Calculated properties

Crystal  Symmetry  Method  Result
Zn2Mn3O8  Pmn21  r2SCAN+U  mean Bader basin volume (Zn) 9.6 Å³; mean Bader basin volume (Mn) 6.7 Å³; mean Bader basin volume (O) 11.6 Å³
orthorhombic MgFeSn₂  Cmcm  DFT-r2SCAN  mean Bader basin volume (Mg) 7.3 Å³; mean Bader basin volume (Fe) 19.1 Å³; mean Bader basin volume (Sn) 27.0 Å³
La3Ru3Al  Cmcm  DFT-r2SCAN  mean Bader basin volume (La) 22.6 Å³; mean Bader basin volume (Ru) 25.9 Å³; mean Bader basin volume (Al) 11.8 Å³
monoclinic Ba₂CrH₇  C2/c  DFT-r2SCAN  mean Bader basin volume (Ba) 27.4 Å³; mean Bader basin volume (Cr) 10.9 Å³; mean Bader basin volume (H) 11.3 Å³